First-principles data

G0W0@r2SCAN, with the vacuum from r2SCAN gives rhombohedral double perovskite Ba2BiO6Sb (11-20) an IP (G0W0, most stable surface) of 6.02 eV and a surface EA (G0W0) of 2.75 eV.
band alignment in G0W0 (on r2SCAN's bands) predicts that monoclinic Ca2Ge3O8 (31-1) [No. 12] has an IP (G0W0, most stable surface) of 8.69 eV and a surface EA (G0W0) of 2.72 eV.